DFT results

According to r2SCAN+SOC, BaAl₂Te₄ (space group No. 97) has a r2SCAN band gap with spin-orbit coupling of 1.73 eV.